Task: estimate the r2SCAN result for perovskite-type GdRh3B.
Answer: formation energy per atom -0.79 eV/atom

Q: What does PBEsol give for BaSrCu2Si2 [P-3m1]?
A: The minimum optical phonon frequency ω_min at the Γ point (imaginary modes negative) is 69.60 cm^-1.